Compound; Symmetry; Functional; Result
Ca2Au3InAl4; P-4m2; r2SCAN meta-GGA; resistivity times mean free path along worst axis 20.7 ×10⁻¹⁶ Ω m²
palladium gold phosphide (Pd8AuP2); C2/m; r2SCAN meta-GGA; resistivity times mean free path along worst axis 17.4 ×10⁻¹⁶ Ω m²
YbPdSn; P-62m; r2SCAN meta-GGA; resistivity times mean free path along worst axis 17.7 ×10⁻¹⁶ Ω m²
Y2ScAlO; P4/mmm; r2SCAN meta-GGA; resistivity times mean free path along worst axis 14.6 ×10⁻¹⁶ Ω m²
intermetallic V2Mo3Cr; Cmmm; r2SCAN meta-GGA; resistivity times mean free path along worst axis 7.98 ×10⁻¹⁶ Ω m²
YTi2CoIr; I4mm; r2SCAN meta-GGA; resistivity times mean free path along worst axis 18.2 ×10⁻¹⁶ Ω m²
Nb2CrMn3; R-3m; r2SCAN meta-GGA; "resistivity times mean free path along worst axis 15.1 ×10⁻¹⁶ Ω m²; spin polarisation of current -12 %"
tin arsenide (SnAs3); R-3m; r2SCAN meta-GGA; resistivity times mean free path along worst axis 30.7 ×10⁻¹⁶ Ω m²
Pd3PtBi4; Cm; r2SCAN meta-GGA; resistivity times mean free path along worst axis 17.7 ×10⁻¹⁶ Ω m²
ordered CrAs0.5P0.5; Pmmn; r2SCAN meta-GGA; resistivity times mean free path along worst axis 46.6 ×10⁻¹⁶ Ω m²
Ag2PoAt; P-1; r²SCAN+rVV10; resistivity times mean free path along worst axis 448 ×10⁻¹⁶ Ω m²
intermetallic La2AgBi; P4/mmm; r²SCAN+rVV10; "resistivity times mean free path along worst axis 24.3 ×10⁻¹⁶ Ω m²; spin polarisation of current -9 %"